Crystal, Symmetry, Method, Result
monoclinic MgCd5S4Se2, "Cm, #8", SevenNet-0 (machine-learned potential), volume of the unit cell 646.1 Å³; number of formula units Z 2
tetragonal Bi2Ti2O7 (bismuth pyrotitanate), "P4_12_12, #92", r2SCAN+U, unit cell volume 566.3 Å³; number of formula units Z 4; volume per atom 12.87 Å³